Calculations on KPbMnCl5 (C2/c, no. 15) with r²SCAN+U+rVV10 yield an electric field gradient (EFG) V_zz at manganese nuclei of 1.75 ×10²¹ V/m², an EFG asymmetry parameter η at the Mn site of 0.38, a Mn quadrupolar coupling constant C_Q (absolute value) of 13.9 MHz and a highest NQR transition frequency for Mn of 4.07 MHz.